Simulation summary

Compound, Space group, Case, Method, Remark, Result
TiSi/InAs (001) interface, -, -, r²SCAN with HSE06 band edges, this method failed a lab check: a barrier's change between two contacts on one III–V crystal; this method failed a lab check: a barrier's change between two nitrides or other such compounds on Si or Ge, φ_Bn -0.299 eV; φ_Bp 0.549 eV
Fm-3m LaS(100) on Fm-3m LaSe(100), -, -, r²SCAN+rVV10, -, work of separation W_sep 1.64 J/m²; shortest nearest-neighbor distance across the interface 2.91 Å; contact potential V_c -0.334 eV
LaZnSbO, P4/nmm, -, r2SCAN, -, mean Bader atomic volume of lanthanum 20.6 Å³; mean Bader atomic volume of zinc 16.0 Å³; mean Bader atomic volume of antimony 35.3 Å³; mean Bader atomic volume of oxygen 13.9 Å³
ZnCdN12, #1, -, HSE06, doubtful: the cell and its end members may not have kept one structure, mixing energy relative to ZnN6 and CdN6 in the C2 structure -1.194 meV/atom
InGaSSe, Pmn21, -, PBEsol, -, "calculated direct gap E_g,dir 1.282 eV"
α-GaTe, -, "O_Te center, 4i position, fractional coordinates 0.34, 0, 0.32", r²SCAN+rVV10 with HSE06 band edges, -, "zero-phonon line energy E_ZPL for capture of a hole by the defect with charge -2 1.29 eV; relaxation energy for hole capture in charge state -2 0.99 eV; mean phonon energy of the q → q + 1 hole-capture transition with q = -2 7 meV; Huang–Rhys factor S (lower bound, hole capture, q = -2) 141.6; classical activation energy for non-radiative capture of a hole by the defect with charge -2 0.02 eV"
CoBr2, P-3m1, "(10-10) surface, ending in Br over Co", r²SCAN+U+rVV10, -, outward relaxation of surface Br atoms relative to the slab center 0.21 Å
BaPtCd2, #63, -, r2SCAN, -, bulk elastic modulus 45 GPa